Computed values

| Crystal | Symmetry | Case | Method | Remark | Result |
|---|---|---|---|---|---|
| Bi₂Si₂O₇ | C2/m | - | LDA | - | directionally averaged hole effective mass (harmonic mean) 0.866 m0 |
| YInO₃ (yttrium indium oxide) | Pna2₁ | - | r2SCAN | - | lowest zone-center optical phonon frequency (negative if imaginary) 73.21 cm⁻¹; relative permittivity εr (electronic contribution, averaged over directions) 4.229; zero-frequency electronic refractive index (directional average) 2.056 |
| LaVON | P4/nmm | - | r2SCAN | metallic, and in good metals electrons carry most of the heat | K/G 3.16; compressional wave velocity 5.81 km/s; transverse elastic wave velocity vt 2.74 km/s; average speed of sound 3.08 km/s; Debye temperature θD 360 K; κph,min 0.97 W m-1 K-1 |
| BaMoO₄ (barium molybdate) | P2₁/m | point defect F_O, reduced coordinates (0.36, 0.25, 0.01), position 2e | r2SCAN with HSE06 band edges | further charges may be stable | number of unpaired electrons in the +1 charge state 0.00; number of unpaired electrons in the 0 charge state 1 |
| HfSe₃ (hafnium triselenide) | P2₁/m | - | optB88-vdW | - | lowest zone-center optical phonon frequency (negative if imaginary) 44.48 cm⁻¹ |
| ordered Ta₀.₅Nb₀.₅FeNi₂ | P4/mmm | m/n superlattice, m = 1, n = 1 | PET-OMat-S (machine-learned potential) | - | elastic tensor component C44 132.5 GPa; ν (Hill average) 0.268; vL (polycrystal) 5.508 km/s; shear sound speed (polycrystalline) 3.103 km/s; elastic Debye temperature θD 444.7 K |
| Cs₃Tb₂YSe₆ | C2/m | - | r2SCAN+rVV10 shifted to the HSE06 gap | - | refractive index extrapolated to infinite wavelength 2.28; ion-clamped dielectric constant 5.20; real refractive index (589 nm) 2.42; long-wavelength birefringence 0.069; 589 nm birefringence 0.097; Abbe no. 11 |
| silver(111) deposited on rhombohedral gallium oxide (0001) | - | - | r2SCAN+rVV10 | - | closest atomic contact across the interface 2.59 Å; interface dipole Δ -0.544 eV |
| MgTiTa | P4/nmm | - | PBEsol | - | V/N 18.9 Å3/atom |
| amorphous Si80Zr20 oxide | - | - | r2SCAN+rVV10 | a learned potential made the glass; the cells have voids; this method failed its lab check; its conductivities tend to be low | κAF(100 K) 0.424 W m-1 K-1; κAF(150 K) 0.563 W m-1 K-1; κAF(200 K) 0.657 W m-1 K-1; κAF(250 K) 0.725 W m-1 K-1; κAF(400 K) 0.849 W m-1 K-1; κAF(500 K) 0.896 W m-1 K-1 |
| La2Pd4GeP3 | P4mm | - | r2SCAN | - | shortest P–P bond length 2.27 Å; NN Ge–P separation 2.38 Å; NN Pd–P separation 2.48 Å; NN La–P separation 3.19 Å |
| Pt₂Co₃Ni₂Al₇ | P2/m | - | HSE12 | - | electronic DOS in a window of about ±0.4 eV centered on the Fermi energy 0.156 states/eV per atom; electron spin polarization in an energy window around EF 16.56 %; maximum atom-resolved spin moment 1.581 μ_B |
| Pt2In2O7 | Fd-3m | at 600 K | r2SCAN | - | cubic anharmonic force as a percentage of the harmonic force at classical thermal displacements 16; four-phonon scattering as a percentage of all scattering of heat-carrying phonons 11; coherences' conductivity κC as a percentage of total lattice thermal conductivity 7 |
| Ag2AlSn3Ge3 | Pmma | - | r2SCAN | - | mass density 6.09 g/cm3; signed distance to the hull of all other phases (positive above) 58 meV per atom; Fermi-level density of states 0.11 per eV per atom |
| Mg3BeAl8O16 | P63mc | - | HSE06 | - | calculated Eg^dir 7.35 eV; calculated Eg^SOC 7.34 eV |
| AgB₄O₆F | C2 | - | r2SCAN | - | single-crystal elastic constant C44 4.0 GPa; single-crystal elastic constant C55 4.7 GPa; single-crystal elastic constant C66 55.9 GPa; single-crystal elastic constant C15 9.3 GPa; single-crystal elastic constant C25 8.2 GPa; single-crystal elastic constant C35 1.3 GPa |